Simulation summary

- Ca2Ni3Ga2 in C2/m: r²SCAN nearest neighbours (Ni–Ga) 2.36 Å, nearest neighbours (Ca–Ni) 2.87 Å